Calculated properties

According to DFT-r2SCAN, ZnCu₂Pt₃ (P3̄m1, No. 164) has an E_hull of 10 meV per atom, a cohesive energy per atom of 4.71 eV per atom, a density of states at the Fermi energy of 0.29 per eV per atom, a bare Sommerfeld coefficient of 4.14 mJ/(mol K²), a ρ of 15.84 g/cm³ and a formation energy with SOC of -0.306 eV per atom.

At the DFT-r2SCAN level, RhMn₃Li₃S₈ (R3̄m, No. 166) shows an E_hull of 33 meV per atom, a cohesive energy per atom of 3.91 eV per atom, a density of states at the Fermi energy of 0.30 per eV per atom, a bare Sommerfeld coefficient of 10.6 mJ/(mol K²) and a ρ of 3.58 g/cm³.

At the DFT-r2SCAN level, Al₅CuMn₄ (P4/mmm, No. 123) shows an E_hull of 1 meV per atom, a cohesive energy per atom of 3.78 eV per atom, a density of states at the Fermi energy of 0.31 per eV per atom, a bare Sommerfeld coefficient of 7.3 mJ/(mol K²) and a ρ of 5.08 g/cm³.

At the r2SCAN+rVV10 level, rock-salt EuSe shows an E_hull of 0.0 meV per atom, a cohesive energy per atom of 4.90 eV per atom, a density of states at the Fermi energy of 0.28 per eV per atom, a bare Sommerfeld coefficient of 1.32 mJ/(mol K²) and a ρ of 6.83 g/cm³. Experiment gives EuSe (Fm-3m) a cohesive energy of 861.8 kJ/mol (atomisation enthalpy at 298.15 K, weighted average of three measurements, Knudsen effusion mass spectrometry) and a density of 6.45 g/cm³ (halite).

According to DFT-PBEsol, PbSiO₄ (C222₁, No. 20) has a mean linear thermal expansivity at 300 K of 34.23 ×10⁻⁶ K⁻¹, an average Grüneisen parameter at 300 K of 0.701, a heat capacity at constant pressure (300 K) of 109.08 J/(mol K) and an absolute entropy at 298.15 K of 131.58 J/(mol K).

According to DFT-r2SCAN, Zn₄AuZr (P6/mmm, No. 191) has an E_hull of 13 meV per atom, a cohesive energy per atom of 2.80 eV per atom, a density of states at the Fermi energy of 0.39 per eV per atom, a bare Sommerfeld coefficient of 5.52 mJ/(mol K²), a ρ of 9.52 g/cm³ and a formation energy with SOC of -0.310 eV per atom.

According to PBEsol+DMFT, W₇TiO₁₆ (P1, No. 1) has a Sommerfeld coefficient γ of 21.79 mJ/(mol K²).

According to DFT-r2SCAN, ZnPt₃La₄ (Pmm2, No. 25) has an E_hull of 15 meV per atom, a cohesive energy per atom of 5.31 eV per atom, a density of states at the Fermi energy of 0.80 per eV per atom, a bare Sommerfeld coefficient of 15.12 mJ/(mol K²), a ρ of 9.68 g/cm³ and a formation energy with SOC of -1.008 eV per atom.

At the DFT-r2SCAN level, PdY₂Si₂ (C2/m, No. 12) shows an E_hull of 5 meV per atom, a cohesive energy per atom of 5.32 eV per atom, a density of states at the Fermi energy of 0.39 per eV per atom, a bare Sommerfeld coefficient of 4.60 mJ/(mol K²) and a ρ of 5.66 g/cm³.

At the PBEsol+DMFT level, the (010) surface of Co₃Mo₂Si₄ (Imm2, No. 44) (5.8 Å film) shows a Sommerfeld coefficient γ of 17.361 mJ/(mol K²).

According to r2SCAN+U, GaNiF₆ (R3̄, No. 148) has an isochoric molar heat capacity at 50 K of 20.8 J/(mol K), an isochoric molar heat capacity at 100 K of 69.6 J/(mol K), an isochoric molar heat capacity at 200 K of 133.6 J/(mol K), an isochoric molar heat capacity at 298 K of 163.2 J/(mol K), an isochoric molar heat capacity at 600 K of 188.8 J/(mol K) and an isochoric molar heat capacity at 1000 K of 195.2 J/(mol K).

At the PBEsol+DMFT level, Nb₂HfCN₂ (Immm, No. 71) shows a Sommerfeld coefficient γ of 5.928 mJ/(mol K²).

At the PBEsol+DMFT level, the (110) surface of InNiSb (F-43m) (4.4 Å film) shows a Sommerfeld coefficient γ of 5.061 mJ/(mol K²).

According to PBEsol+DMFT, C15 NbCo2 (Fd-3m) has a Sommerfeld coefficient γ of 13.821 mJ/(mol K²). When it is measured, the Sommerfeld coefficient is 18.9 mJ/(mol K²) (MgCu2 type).

According to DFT-r2SCAN, Au₂Fe₃ (I4/mmm, No. 139) has an E_hull of 29 meV per atom, a cohesive energy per atom of 4.14 eV per atom, a density of states at the Fermi energy of 0.44 per eV per atom, a bare Sommerfeld coefficient of 5.15 mJ/(mol K²), a ρ of 13.06 g/cm³ and a formation energy with SOC of 0.019 eV per atom.

According to a learned potential, quasi-harmonic to first order, at constant pressure, on a structure that the potential relaxed and DFT didn't, LaBO₃ (P2₁/m, No. 11) has a heat capacity at constant pressure at 300 K by a learned potential of 84.5 J/(mol K).

According to DFT-r2SCAN, Mo₂EuGe₂N (P4/mmm, No. 123) has an E_hull of 4 meV per atom, a cohesive energy per atom of 4.88 eV per atom, a density of states at the Fermi energy of 0.64 per eV per atom, a bare Sommerfeld coefficient of 9.06 mJ/(mol K²) and a ρ of 8.46 g/cm³.

At the PBEsol+DMFT level, a freestanding sheet of SnPd₅Te₂ (I4/mmm, No. 139) (1 layer) shows a Sommerfeld coefficient γ of 7.208 mJ/(mol K²).

At the DFT-r2SCAN level, LaPd6Pt6 (Immm) shows an E_hull of 34 meV per atom, a cohesive energy per atom of 5.18 eV per atom, a density of states at the Fermi energy of 1.16 per eV per atom, a bare Sommerfeld coefficient of 35.5 mJ/(mol K²), a ρ of 14.78 g/cm³ and a formation energy with SOC of -0.355 eV per atom.

According to DFT-r2SCAN, Ni₅HfSb (P4/mmm, No. 123) has an E_hull of 112 meV per atom, a cohesive energy per atom of 4.84 eV per atom, a density of states at the Fermi energy of 0.49 per eV per atom, a bare Sommerfeld coefficient of 8.05 mJ/(mol K²), a ρ of 10.05 g/cm³ and a formation energy with SOC of -0.249 eV per atom.

According to r2SCAN+rVV10, NiTh6Cl15 (Im-3m) has an E_hull of 44 meV per atom, a cohesive energy per atom of 5.05 eV per atom, a density of states at the Fermi energy of 0.20 per eV per atom, a bare Sommerfeld coefficient of 10.6 mJ/(mol K²), a ρ of 4.79 g/cm³ and a formation energy with SOC of -2.198 eV per atom.

According to DFT-r2SCAN, Ti₄C₃Sb (P6₃/mmc, No. 194) has an E_hull of 4 meV per atom, a cohesive energy per atom of 6.40 eV per atom, a density of states at the Fermi energy of 0.27 per eV per atom, a bare Sommerfeld coefficient of 5.12 mJ/(mol K²), a ρ of 5.83 g/cm³ and a formation energy with SOC of -0.880 eV per atom.

According to DFT-r2SCAN, AuScY₂C (P4/mmm, No. 123) has an E_hull of 79 meV per atom, a cohesive energy per atom of 5.27 eV per atom, a density of states at the Fermi energy of 0.85 per eV per atom, a bare Sommerfeld coefficient of 10.05 mJ/(mol K²), a ρ of 6.81 g/cm³ and a formation energy with SOC of -0.631 eV per atom.

At the r2SCAN+rVV10 level, amorphous YSiOx (Y:Si = 59:41) (remark: a learned potential made the glass) shows a vibrational entropy (300 K) of 2.19 k_B per atom and a ZPE of 79.3 meV per atom.

At the PBEsol+DMFT level, NbS (P6̄m2, No. 187) (+2.25% biaxial strain in the (0001) plane) shows a Sommerfeld coefficient γ of 3.910 mJ/(mol K²).

At the r2SCAN+rVV10 level, amorphous SiBOx (Si:B = 51:49) (remark: a learned potential made the glass; the cells have voids) shows a vibrational entropy (300 K) of 1.67 k_B per atom and a ZPE of 117 meV per atom.

According to r2SCAN+rVV10, BaCa2Se3 (P-3m1) has a vibrational contribution to the entropy at 50 K of 26.4 J/(mol K), a vibrational contribution to the entropy at 100 K of 85.2 J/(mol K), a vibrational contribution to the entropy at 200 K of 172.8 J/(mol K), a vibrational contribution to the entropy at 298 K of 229.2 J/(mol K), a vibrational contribution to the entropy at 600 K of 331.2 J/(mol K) and a vibrational contribution to the entropy at 1000 K of 407.4 J/(mol K).

According to PBEsol+DMFT, CoTe (P4/nmm, No. 129) has a Sommerfeld coefficient γ of 8.666 mJ/(mol K²).

At the DFT-r2SCAN level, double perovskite TaLa₂NaO₆ shows an isochoric molar heat capacity at 50 K of 42 J/(mol K), an isochoric molar heat capacity at 100 K of 97 J/(mol K), an isochoric molar heat capacity at 200 K of 169 J/(mol K), an isochoric molar heat capacity at 298 K of 203 J/(mol K), an isochoric molar heat capacity at 600 K of 236 J/(mol K) and an isochoric molar heat capacity at 1000 K of 244 J/(mol K).

According to PBEsol+DMFT, Ga₃RuY₃Ge₂ (P6̄2m, No. 189) has a Sommerfeld coefficient γ of 8.721 mJ/(mol K²).

According to r2SCAN+U, Ag₂MnB₂O₆ (R3̄, No. 148) has an isochoric molar heat capacity at 50 K of 40 J/(mol K), an isochoric molar heat capacity at 100 K of 84 J/(mol K), an isochoric molar heat capacity at 200 K of 146 J/(mol K), an isochoric molar heat capacity at 298 K of 184 J/(mol K), an isochoric molar heat capacity at 600 K of 238 J/(mol K) and an isochoric molar heat capacity at 1000 K of 260 J/(mol K).

At the DFT-r2SCAN level, KAg₃MnC₆N₆ (P312, No. 149) shows a vibrational contribution to the entropy at 50 K of 88 J/(mol K), a vibrational contribution to the entropy at 100 K of 196 J/(mol K), a vibrational contribution to the entropy at 200 K of 372 J/(mol K), a vibrational contribution to the entropy at 298 K of 500 J/(mol K), a vibrational contribution to the entropy at 600 K of 748 J/(mol K) and a vibrational contribution to the entropy at 1000 K of 944 J/(mol K).